## Ga6Sc5 in Cmmm, #65
DFT-r2SCAN results
remark: the magnetic order is undecided
largest atomic moment: 0.13 μB
magnetisation: 0.05 T
size of the spin polarisation at Fermi level: 28 %
lead of parallel spins over the best other order: 4 meV per magnetic atom

## B2In2MgO6 in P-1, #2
r²SCAN shifted to the HSE06 gap results
onset of direct absorption at 1 per μm: 4.13 eV
calculated onset above band gap: 0.67 eV
onset of direct absorption at 10 per μm: 4.20 eV
direct absorption at 589 nm: 0.00 per μm
efficiency of an ideal solar cell 0.5 μm thick by direct absorption: 0.0 %

## MnAl2Te4 in I-42m, +1.12% shear strain between [001] and [110]
mTASK results
largest spin moment on one atom: 4.591 μB

## C5H6Cl2GaN in P-1
r²SCAN+rVV10 results
mean Bader basin volume (N): 13.1 Å³
mean Bader basin volume (H): 6.9 Å³
mean Bader basin volume (Ga): 12.2 Å³
mean Bader basin volume (C): 10.7 Å³
mean Bader basin volume (Cl): 33.7 Å³

## Cs2F6GaRb in Fm-3m, #225, selenium substitutional on fluorine, 1 out of 18
DFT-r2SCAN results
mean distance from the doped site to its nearest neighbour: 2.539 Å
change in volume per atom: 7.954 %

## hexagonal NdGa2 (10-12)/cubic InAs (100) interface
r²SCAN+rVV10 results
shortest distance across: 2.44 Å
interface dipole: -2.46 eV

## I4PuSc in P2/m, #10
r²SCAN+rVV10 results
plasma frequency: 0.62 eV
rms Fermi velocity: 1.50 ×10⁵ m/s
resistivity times mean free path: 210 ×10⁻¹⁶ Ω m²
lowest plasma frequency: 0.04 eV
highest plasma frequency: 0.84 eV
resistivity times mean free path along best axis: 119 ×10⁻¹⁶ Ω m²

## AgAu4Ga3Sr2 in P-4m2, #115
DFT-r2SCAN results
colour CIELAB (L*): 87
colour CIELAB (a*): 0.00
colour CIELAB (b*): 4
colour CIELAB (C*): 4